First-principles data

## tetragonal MgGaAlSiN4 (space group I-4)
r²SCAN+rVV10 results
volume of the conventional unit cell: 170.7 Å³
number of formula units Z: 2

## kesterite Cu2CdGeSe4
DFT (r2SCAN) results
unit cell volume: 370.8 Å³
number of atoms in the cell: 16

## Sn4S5Se3 (space group Cm)
PET-OMAD-S (machine-learned potential) results
cell volume V: 577.4 Å³
number of formula units Z: 2

## cubic Ba2GaBiO6 (space group Fm-3m)
vdW-DF2 results
cell volume: 618.7 Å³
number of formula units Z: 4

## CsCl-type AgLi (space group Pm-3m)
DFT (PBE) results
unit-cell volume (2 atoms): 31.97 Å³

## tetragonal Pb2ZrTiO6 (space group P4mm)
DFT (PBEsol) results
unit-cell volume (10 atoms): 134.0 Å³

## cubic LiMgRuAl (space group F-43m)
DFT (r2SCAN) results
volume of the unit cell (16 atoms): 231.0 Å³

## tetragonal K2ScH5 (space group P4/mmm)
SevenNet-0 (machine-learned potential) results
unit cell volume (Z = 1): 152.4 Å³

## LaRhGe3 (space group I4mm)
PET-OMat-S (machine-learned potential) results
volume of the conventional unit cell: 202.7 Å³
number of formula units Z: 2

## rutile SnO2 (space group P42/mnm)
rigid-ion Morse (force field) results
cell volume V: 71.80 Å³
number of formula units Z: 2
volume per atom: 11.97 Å³

## cubic Sc2NiPd (space group Fm-3m)
DFT (r2SCAN) results
unit cell volume (16 atoms): 268.8 Å³

## Mg2TaN3 (space group Cmc21)
hybrid DFT (HSE06) results
volume of the unit cell (24 atoms): 315.8 Å³

## LaNi2Ga (space group P63/mmc)
r²SCAN-L results
unit cell volume (Z = 2): 146.3 Å³

## monoclinic PdNb2Se6 (space group C2/m)
rVV10 results
unit-cell volume (Z = 2): 413.1 Å³

## tetragonal Ga4Al2P3As3 (space group P-4m2)
DFT (PBE) results
cell volume V (Z = 1): 266.6 Å³
volume per atom: 22.21 Å³

## monoclinic V2Pd3Pt4 (space group C2/m)
DFT (r2SCAN) results
conventional cell volume: 263.3 Å³
number of atoms in the cell: 18